Calculated properties

With PET-OMAD-S (machine-learned potential), we obtain for As$_{4}$BeCdSn$_{2}$ (C2) a unit-cell volume of 396.3 Å³, a number of atoms in the cell of 16 and a volume per atom of 24.77 Å³.
With optB86b-vdW, we obtain for Cr2GaC (P63/mmc) a unit-cell volume (Z = 2) of 88.08 Å³.
With LAK, we obtain for rock-salt AlN a unit-cell volume (8 atoms) of 65.82 Å³ and a volume per atom of 8.228 Å³.
With PBE, we obtain for α-NaFeO2-type HfN$_{2}$Sr a unit-cell volume (hexagonal axes, Z = 3) of 174.1 Å³.
With r2SCAN, we obtain for Au$_{2}$Cd$_{3}$Hg$_{2}$Rh$_{2}$ (Cmmm) a unit-cell volume of 331.6 Å³ and a number of formula units Z of 2.
With PET-OMat-S (machine-learned potential), we obtain for Co$_{4}$Fe$_{3}$Ge (P4/mmm) a unit-cell volume of 93.24 Å³ and a number of atoms in the cell of 8.
Calculations on SnGe4Se5 (C2/m) with PBEsol yield a unit-cell volume of 448.0 Å³ and a number of formula units Z of 2.
Calculations on Br$_{2}$CY$_{2}$ (C2/m) with HSE06+D3 yield a unit-cell volume of 239.7 Å³ and a number of formula units Z of 2.
Calculations on LiFeI4 (I-4) with PET-OMat-S (machine-learned potential) yield a unit-cell volume (12 atoms) of 519.9 Å³ and a volume per atom of 43.33 Å³.
Calculations on MgZn3Zr4Rh4 (I4mm) with HSE06 yield a unit-cell volume of 400.5 Å³, a number of formula units Z of 2 and a volume per atom of 16.69 Å³.
Calculations on rutile VO2 (P42/mnm) with HSE06 yield a unit-cell volume of 58.02 Å³ and a number of atoms in the cell of 6.
Calculations on Cu$_{2}$HfMg (P4/mmm) with r2SCAN yield a unit-cell volume (4 atoms) of 64.92 Å³ and a volume per atom of 16.23 Å³.
Calculations on BiGa$_{2}$O$_{8}$Sb (Cmmm) with r2SCAN yield a unit-cell volume (24 atoms) of 269.5 Å³.
Calculations on TaMoSe2Te2 (P3m1) with rev-vdW-DF2 yield a unit-cell volume (Z = 1) of 142.5 Å³.
Calculations on layered perovskite Sr2MoO4 (I4/mmm) with PBEsol yield a unit-cell volume of 193.3 Å³, a number of formula units Z of 2 and a volume per atom of 13.81 Å³.
Calculations on B$_{4}$CrNd (Pbam) with r2SCAN yield a unit-cell volume (Z = 4) of 253.0 Å³.
Calculations on KNa$_{2}$O$_{4}$V (Pmn2$_{1}$) with r2SCAN yield a unit-cell volume (16 atoms) of 248.2 Å³ and a volume per atom of 15.51 Å³.
Calculations on Ga$_{2}$Hg$_{3}$I$_{3}$InTe$_{3}$ (P31m) with SCAN+rVV10 yield a unit-cell volume of 410.5 Å³, a number of atoms in the cell of 12 and a volume per atom of 34.21 Å³.
With r2SCAN, we obtain for La2Th (I4/mmm) a unit-cell volume (6 atoms) of 211.9 Å³.
Calculations on inverse Heusler CoFe$_{2}$Si with PBEsol yield a unit-cell volume (Z = 4) of 169.4 Å³.
With r2SCAN, we obtain for Ca2Au2Al (C2/c) a unit-cell volume of 466.0 Å³ and a number of formula units Z of 4.
Calculations on Fe$_{3}$Li$_{2}$NiSi$_{2}$ (P-4m2) with r2SCAN yield a unit-cell volume of 87.44 Å³ and a number of atoms in the cell of 8.
Calculations on Ac$_{3}$K$_{4}$NdS$_{8}$ (R-3m) with r2SCAN+rVV10 yield a unit-cell volume (hexagonal axes, Z = 3) of 1434 Å³.
With EAM (force field), we obtain for Ti3Cu (Pm-3n) a unit-cell volume of 131.7 Å³, a number of formula units Z of 2 and a volume per atom of 16.46 Å³.